DFT results

- Ca4ScHf3As8 [R-3m]: r2SCAN meta-GGA bulk resistivity times mean free path along the axis where the product is largest 79.7 ×10⁻¹⁶ Ω m²
- PtCuIn4 [P4/mmm]: r2SCAN meta-GGA bulk resistivity times mean free path along the axis where the product is largest 13.1 ×10⁻¹⁶ Ω m²
- Ca2Pt4CuGe3 [P-4m2]: r2SCAN meta-GGA bulk resistivity times mean free path along the axis where the product is largest 31.3 ×10⁻¹⁶ Ω m²
- Mg10In6Ga [P-31m]: r2SCAN meta-GGA bulk resistivity times mean free path along the axis where the product is largest 13.6 ×10⁻¹⁶ Ω m²
- Y4TiIr5 [P4/mmm]: r2SCAN meta-GGA bulk resistivity times mean free path along the axis where the product is largest 23.1 ×10⁻¹⁶ Ω m²
- SrLa5Ag6 [Cmmm]: r2SCAN meta-GGA bulk resistivity times mean free path along the axis where the product is largest 20.9 ×10⁻¹⁶ Ω m²
- Sc3PtGe3 [C2/m]: r2SCAN meta-GGA bulk resistivity times mean free path along the axis where the product is largest 30.7 ×10⁻¹⁶ Ω m²
- Mg5Ag6Zn [Immm]: r2SCAN meta-GGA bulk resistivity times mean free path along the axis where the product is largest 12.2 ×10⁻¹⁶ Ω m²
- Ca4AlSn3 [I4/mcm]: r2SCAN meta-GGA bulk resistivity times mean free path along the axis where the product is largest 137 ×10⁻¹⁶ Ω m²
- LaRu2Si2N [I4/mmm]: r2SCAN meta-GGA bulk resistivity times mean free path along the axis where the product is largest 39.4 ×10⁻¹⁶ Ω m²
- GdCuIn [P-62m]: r2SCAN meta-GGA bulk resistivity times mean free path along the axis where the product is largest 30.2 ×10⁻¹⁶ Ω m², transport spin polarisation -29 %
- La6CoBi2 [Amm2]: r2SCAN+rVV10 bulk resistivity times mean free path along the axis where the product is largest 69.9 ×10⁻¹⁶ Ω m², transport spin polarisation 37 %
- Y3Ag2Si4 [C2/m]: r2SCAN meta-GGA bulk resistivity times mean free path along the axis where the product is largest 29.2 ×10⁻¹⁶ Ω m²
- BaCu5As3 [Cmcm]: r2SCAN meta-GGA bulk resistivity times mean free path along the axis where the product is largest 43.4 ×10⁻¹⁶ Ω m²
- Hf2TiSe4 [C2/m]: r2SCAN meta-GGA bulk resistivity times mean free path along the axis where the product is largest 61.1 ×10⁻¹⁶ Ω m²
- InSbTe3 [P2_1/m]: r2SCAN+rVV10 bulk resistivity times mean free path along the axis where the product is largest 427 ×10⁻¹⁶ Ω m²
- Y2IrPtC [P4/mmm]: r2SCAN meta-GGA bulk resistivity times mean free path along the axis where the product is largest 19.2 ×10⁻¹⁶ Ω m²
- MgPd4Zn [C2/m]: r2SCAN meta-GGA bulk resistivity times mean free path along the axis where the product is largest 12.4 ×10⁻¹⁶ Ω m²
- Fe5ZnAl6 [Cmmm]: r2SCAN meta-GGA bulk resistivity times mean free path along the axis where the product is largest 28.8 ×10⁻¹⁶ Ω m², transport spin polarisation -45 %
- CuAuSe2 [C2/m]: r2SCAN+rVV10 bulk resistivity times mean free path along the axis where the product is largest 113 ×10⁻¹⁶ Ω m²
- Pt5Cu6 [P1]: r2SCAN meta-GGA bulk resistivity times mean free path along the axis where the product is largest 19.2 ×10⁻¹⁶ Ω m²
- Sc3Mg8 [R-3m]: r2SCAN meta-GGA bulk resistivity times mean free path along the axis where the product is largest 23.0 ×10⁻¹⁶ Ω m²
- Pt3GeSi2 [P2_1/m]: r2SCAN meta-GGA bulk resistivity times mean free path along the axis where the product is largest 31.5 ×10⁻¹⁶ Ω m²
- Ca6Rh2Pt [Immm]: r2SCAN meta-GGA bulk resistivity times mean free path along the axis where the product is largest 30.2 ×10⁻¹⁶ Ω m²
- SrMg2Au2Ge2 [R-3m]: r2SCAN meta-GGA bulk resistivity times mean free path along the axis where the product is largest 33.6 ×10⁻¹⁶ Ω m²
- TmOsB4 [Pbam]: r2SCAN meta-GGA bulk resistivity times mean free path along the axis where the product is largest 34.7 ×10⁻¹⁶ Ω m²
- LiLuSn [P6_3mc]: r2SCAN meta-GGA bulk resistivity times mean free path along the axis where the product is largest 60.6 ×10⁻¹⁶ Ω m²
- LiZrP [I4/mmm]: r2SCAN meta-GGA bulk resistivity times mean free path along the axis where the product is largest 29.9 ×10⁻¹⁶ Ω m²
- ZrPt6Cu5 [Cmmm]: r2SCAN meta-GGA bulk resistivity times mean free path along the axis where the product is largest 15.3 ×10⁻¹⁶ Ω m²
- WPd8 [I4/mmm]: r2SCAN meta-GGA bulk resistivity times mean free path along the axis where the product is largest 12.1 ×10⁻¹⁶ Ω m²
- Ba2Ca [R-3m]: r2SCAN meta-GGA bulk resistivity times mean free path along the axis where the product is largest 120 ×10⁻¹⁶ Ω m²
- Zr2Ni2Rh4B [I4/mmm]: r2SCAN meta-GGA bulk resistivity times mean free path along the axis where the product is largest 23.2 ×10⁻¹⁶ Ω m², transport spin polarisation -5 %